Computed values

* trigonal Mg2Sr2Li2SiTeSe2 (P-3m1): DFT-r2SCAN bulk modulus B0 43 GPa
* cubic Au6AgBa12 (Im-3): DFT-r2SCAN bulk modulus B0 14 GPa
* Ag2BeSnSe4 (I-4): r²SCAN+rVV10 bulk modulus B0 59 GPa
* tetragonal Fe2LaSr2O7 (I4/mmm): r²SCAN+U bulk modulus B0 151 GPa
* trigonal CaAs2O6 (P-31m): DFT-r2SCAN bulk modulus B0 136 GPa
* BaCuAl2 (Cmcm): DFT-r2SCAN bulk modulus B0 50 GPa
* LuInO3 (P63cm): DFT-r2SCAN bulk modulus B0 166 GPa
* CsScO(CO3) (P-62m): r²SCAN+rVV10 bulk modulus B0 95 GPa
* orthorhombic Ni4Zr2ScGe2Si2 (Immm): DFT-r2SCAN bulk modulus B0 161 GPa
* Rb2NaMnO4 (P21/m): r²SCAN+U bulk modulus B0 35 GPa
* cubic Ba3GeS5 (P-43m): DFT-PBEsol bulk modulus B0 43 GPa
* triclinic Co2NiMgO6 (P-1): r²SCAN+U bulk modulus B0 109 GPa
* tetragonal BiCaBa (I4/mmm): r²SCAN+rVV10 bulk modulus B0 30 GPa
* triclinic C6H14Cl3N2NaO8 (P-1): r²SCAN+rVV10 bulk modulus B0 20 GPa
* orthorhombic SnZn2K4Ge (Amm2): DFT-r2SCAN bulk modulus B0 17 GPa
* cubic Mg2GeO4 (Fd-3m): r²SCAN+U bulk modulus B0 177 GPa; vs experiment: bulk modulus 179 GPa (spinel, single crystal, 298 K, adiabatic)